Calculated properties

formula; symmetry; functional; remark; result
LaSnSbS₆; P312, No. 149; MACE-MPA-0 (machine-learned potential); -; "unit cell volume 229.5 Å³; number of atoms in the cell 9; volume per atom 25.50 Å³"
Sb4Se3Te3; Pm; PBE+D3(BJ); -; unit cell volume (10 atoms) 288.9 Å³
TaNb₅Mo₆; Immm, No. 71; MACE-MPA-0 (machine-learned potential); -; "unit cell volume (24 atoms) 406.1 Å³; volume per atom 16.92 Å³"
FeCo₃Zn₃O₈; C2/m, No. 12; PBE+U; -; "unit cell volume 312.9 Å³; number of atoms in the cell 30"
Mg₃Au₂Zn; P4/mmm, No. 123; GGA-PBEsol; -; "unit cell volume 103.7 Å³; number of formula units Z 1"
CaZnAsP; C2/m; r²SCAN; -; "unit cell volume (16 atoms) 320.2 Å³; volume per atom 20.01 Å³"
PdSeS; P2₁/c, No. 14; MACE-MPA-0 (machine-learned potential); doubtful: it relaxed to a cell whose proportions differ from the given one's by over 8%; "unit cell volume 280.7 Å³; number of formula units Z 4"
Ag₂Pd₃; Fmmm, No. 69; GGA-PBEsol; -; "unit cell volume 306.1 Å³; number of formula units Z 4"
TaAu₄; I4/mmm, No. 139; GGA-PBEsol; doubtful: it relaxed to a cell whose proportions differ from the given one's by over 8%; "unit cell volume (Z = 2) 170.2 Å³; volume per atom 17.02 Å³"
InSnBi₇; R3̄m, No. 166; r²SCAN; -; "unit cell volume (hexagonal axes) 2000 Å³; number of atoms in the cell 54; volume per atom 37.04 Å³"
K₂(NO₂)(NO₃); P1, No. 1; r²SCAN; -; "unit cell volume (9 atoms) 149.8 Å³; volume per atom 16.65 Å³"
GeAsH₃Br₄; P1, No. 1; r²SCAN+D4; -; unit cell volume (Z = 1) 225.5 Å³